According to HSE06, CuHfNSe (R3̄m, no. 166) has a cell volume V (hexagonal axes) of 364.8 Å³ and a number of atoms in the cell of 24.
According to r²SCAN+rVV10, Y₅Co₅Ga (Cmcm, no. 63) has a unit cell volume (Z = 4) of 860.6 Å³.